First-principles data

Task: estimate the r2SCAN shifted to the HSE06 gap result for Cu$_{5}$MoO$_{30}$Sr$_{10}$W$_{4}$ (I4/m).
Answer: refractive index at 589 nm (across c) 2.28 and refractive index at 589 nm (along c) 2.06